Formula, Space group, Functional, Result
orthorhombic HfNiAl4, Cmcm, PBE, unit-cell volume 383.8 Å³; number of atoms in the cell 24; volume per atom 15.99 Å³
monoclinic K9InSe7, P2_1/c, r²SCAN+rVV10, unit-cell volume (Z = 4) 2202 Å³
tetragonal RbKMgSnTe4, P422, r²SCAN, unit-cell volume (16 atoms) 576.5 Å³; volume per atom 36.03 Å³
Ca4P2Te, R-3m, HSE06, "unit-cell volume (hexagonal axes, 21 atoms) 598.5 Å³"
Mg2SnBi, P4/mmm, r²SCAN+rVV10, unit-cell volume (Z = 1) 98.96 Å³
trigonal ordered Mg0.5Hg0.5S, P3m1, HSE06, unit-cell volume 97.35 Å³; number of atoms in the cell 4
wurtzite CdO, P63mc, r²SCAN, unit-cell volume (4 atoms) 64.99 Å³
AuAsTe4, C2/m, MACE-MPA-0 (machine-learned potential), unit-cell volume 328.7 Å³; number of formula units Z 2; volume per atom 27.39 Å³
fluorite-type CoSi2, -, PBEsol, unit-cell volume (12 atoms) 149.9 Å³; volume per atom 12.49 Å³
cubic Ni2Al, Fd-3m, r²SCAN, unit-cell volume (Z = 8) 283.3 Å³; volume per atom 11.80 Å³
monoclinic Pd2TeSe3, C2/m, r²SCAN+rVV10, unit-cell volume 504.0 Å³; number of formula units Z 4
cubic RhPS, P2_13, r²SCAN, unit-cell volume 181.7 Å³; number of atoms in the cell 12; volume per atom 15.14 Å³
orthorhombic Y5Ge6, Cmmm, r²SCAN+rVV10, unit-cell volume (Z = 2) 486.2 Å³; volume per atom 22.10 Å³
triclinic ZnCuSn2P3Sb, P1, PET-OMAD-S (machine-learned potential), unit-cell volume 185.8 Å³; number of atoms in the cell 8
hexagonal Zr5NbC2N4, P-6m2, PET-OMAD-S (machine-learned potential), unit-cell volume (Z = 1) 141.8 Å³; volume per atom 11.82 Å³
CuFe4S4, Pmm2, r²SCAN+rVV10, unit-cell volume (9 atoms) 152.7 Å³